Simulation summary

crystal & symmetry & case & functional & remark & result \\
\hline
RuWV6 & No. 38 & - & DFT-r2SCAN & - & saturation magnetization 0.065 T; DOS spin polarization at EF -16 % \\
Sn2AgTe3 & No. 71 & +3% [010] uniaxial strain & DFT-PBEsol & - & atomic volume 28.6 A^3/atom \\
alpha-Ge & - & H at an interstitial site complexed with F at an interstitial site & DFT-r2SCAN & - & pairing energy for F_{i}[−] + H_{i}[+] ⇌ (F_{i}-H_{i})[0] (> 0 is attractive) 0.84 eV \\
MnCr2Se4 & C2/m & at 600 K & DFT-r2SCAN & - & median MFP of heat-carrying phonons 9.1 nm; median speed of heat-carrying phonons 2.3 km s⁻¹; κ-weighted median phonon relaxation time 4.1 ps \\
BiCo2Hf & No. 194 & - & r2SCAN+rVV10 & - & mass per unit volume 12.67 g/cm^3; E_hull (compound itself excluded from the hull) 189 meV per atom; atomization energy per atom 4.87 eV atom⁻¹; DOS at the Fermi level 0.40 per eV per atom \\
Ti3C2Sb & P63/mmc & - & DFT-r2SCAN & - & titanium 3d occupation number per atom 2.8; barycentre of the filled part of the Ti 3d band referenced to the Fermi energy -3.00 eV; carbon 2p occupation number per atom 3.4; barycentre of the filled part of the C 2p band referenced to the Fermi energy -3.59 eV; antimony 5s occupation number per atom 1.6; barycentre of the filled part of the Sb 5s band referenced to the Fermi energy -10.32 eV \\
Au3CuY3 & No. 44 & - & DFT-r2SCAN & - & volume-normalized absorption cross section of a small nanosphere in water (400–700 nm) 32 μm²/μm³; volume-normalized absorption cross section of a small nanosphere in water (700–1350 nm) 4.4 μm²/μm³ \\
4H-MnSrO3 & No. 194 & - & r2SCAN+U shifted to the HSE06 gap & - & no(589 nm) 2.35; refractive index along the c axis at 589 nm 2.50 \\
amorphous Nb19Ti12Ta6Te63 oxide & - & - & r2SCAN+rVV10 & a learned potential made the glass & mass density ρm 5.310 g/cm^3; modulus of elasticity 57.529 GPa; cation coordination number (mean) 4.613; mean bond length ⟨d⟩ 1.954 Å; E_form -1.856 eV atom⁻¹ \\
Cu6MgY12 & No. 204 & - & DFT-r2SCAN & - & shear modulus G 28.9 GPa; modulus of elasticity 73.7 GPa; Poisson's ratio σ 0.28; mass per unit volume 5.00 g/cm^3; bulk modulus (K) 54.7 GPa; universal anisotropy 0.00 \\
LaZn2InAl & I-4m2 & - & DFT-r2SCAN & - & average La Bader charge 1.44 e; average Zn Bader charge -0.70 e; average In Bader charge -0.39 e; average Al Bader charge 0.34 e \\
Ni2MgP2 & No. 139 & - & DFT-r2SCAN & - & formation energy from the elements -0.59 eV atom⁻¹ \\
ordered Rb0.5Li0.5Cl & No. 63 & - & r2SCAN+rVV10 & - & calculated minimum direct energy gap 5.85 eV \\
PbZr2AsTe2 & No. 115 & - & r2SCAN+rVV10+SOC & - & formation energy from the elements -0.79 eV atom⁻¹ \\
Bi2SbS2 & No. 12 & biaxial ε∥ = +1.5%, (001) plane & DFT-HSE06 & - & calculated smallest valence-to-conduction band gap at the same k-point 0.908 eV; strain energy 1.633 meV per atom; mean in-plane normal stress in the tension-positive convention 0.737 GPa \\
perovskite AlSc3N & - & - & DFT-r2SCAN & - & λep 0.19; share of the total EPC constant due to the three lowest-frequency phonon branches 13 %; Tc 0.00 K; Tc (anisotropic) 0.00 K; renormalized Sommerfeld coefficient γ0(1 + λep) 6.9 mJ/(K² mol of formula units); spin-summed Fermi-level DOS 0.49 per eV per atom \\
MgAl2O4(100) [Fd-3m]/LiOH(001) [P4/nmm] interface & - & - & r2SCAN+rVV10 & - & smallest cross-interface atomic separation 1.56 Å \\
Hf2TlC & P63/mmc & - & PET-OMat-S (machine-learned potential) & - & formation energy from the elements -0.65 eV atom⁻¹ \\
NbTaLi2O6 & No. 146 & substitutional N impurity at the O site, Wyckoff position 9b at (0.05, 0.7, 0.28) & r2SCAN with HSE06 band edges & - & transition level ε(3+/2+) measured from the VBM 1.89 eV; transition level ε(3+/2+) measured down from the CBM 3.22 eV \\
filled skutterudite Ru4ThP12 & - & - & DFT-r2SCAN & - & average Th Bader charge 2.05 e; average Ru Bader charge 0.06 e; average P Bader charge -0.19 e \\
La2SbTe & No. 123 & - & PET-OMat-S (machine-learned potential) & without LO-TO splitting & top zone-centre optical mode 143 cm-1 \\
Tl4I3Br & P2/c & - & r2SCAN+rVV10 & - & EFG tensor eigenvalue Vzz for Br 0.78 ×10²¹ V/m²; η of the EFG at Br 0.35; Br quadrupolar coupling magnitude 5.85 MHz; highest Br NQR frequency 2.98 MHz \\
chalcopyrite InGaP2 & I-42d & gap: HSE06, wavelength: 589, thickness: 500 & DFT-r2SCAN & - & calculated Kane parameter Ep for the transition across the lowest direct bandgap 7.53 eV \\
C24H10F10Hg & No. 2 & - & r2SCAN+rVV10 & - & ⟨V_Bader⟩(Hg) 28.0 Å^3; ⟨V_Bader⟩(C) 9.6 Å^3; ⟨V_Bader⟩(H) 6.2 Å^3; ⟨V_Bader⟩(F) 15.1 Å^3 \\